Calculated properties

Within PBEsol+DMFT, RuB2 (space group Pmmn) is found to have a largest persistent d-electron local moment in the paramagnet of 0.046 Bohr magnetons and a largest instantaneous d-shell magnetic moment of 1.505 Bohr magnetons.
Fe5Ga (space group Cmmm) ((001)-plane biaxial strain: +1.6%, cell clamped out of plane) was studied in PBEsol+DMFT, where its largest persistent d-electron local moment in the paramagnet equals 2.287 Bohr magnetons and its largest instantaneous d-shell magnetic moment equals 2.604 Bohr magnetons.